DFT results

r2SCAN predicts that the Co-Ni-Ga compound Co4Ni15Ga (space group P4/mmm) has a calculated band gap of 0.0 eV.